We ran r2SCAN on PbZrPI (R3m) and found that its unit-cell volume (hexagonal axes, Z = 3) is 358.2 Å³.

We ran MACE-MPA-0 (machine-learned potential) on Ba$_2$AuTlO$_4$ (P4/mmm) and found that its unit-cell volume is 163.1 Å³ and its number of atoms in the cell is 8.

When Zr$_2$IBr$_3$ (Pm) is calculated with r2SCAN+rVV10, the unit-cell volume is 324.8 Å³ and the number of atoms in the cell is 12.

When BaAu$_2$ (P6/mmm) is calculated with r2SCAN, the unit-cell volume (3 atoms) is 85.17 Å³.

When ilmenite-type ZnSnO3 (R-3) is calculated with MACE-MPA-0 (machine-learned potential), the unit-cell volume (hexagonal axes, 30 atoms) is 356.7 Å³ and the volume per atom is 11.89 Å³.

We ran PET-OMAD-S (machine-learned potential) on AgGaC (F-43m) and found that its unit-cell volume (Z = 4) is 162.4 Å³.

When Be$_2$CdZn$_2$Te$_5$ (I-4m2) is calculated with PET-MAD-S 1.6 (machine-learned potential), the unit-cell volume is 546.2 Å³ and the number of formula units Z is 2.

We ran r2SCAN+U on layered perovskite Sr$_2$VO$_4$ and found that its unit-cell volume is 186.9 Å³ and its number of formula units Z is 2.